| Compound | Space group | Method | Bulk elastic modulus [GPa] |
|---|---|---|---|
| magnesium manganese nitride (Mg4MnN4) | P-1, no. 2 | r²SCAN | 133 |
| calcium magnesium sulfide (CaMgS2) | Pmmn, no. 59 | r²SCAN | 60 |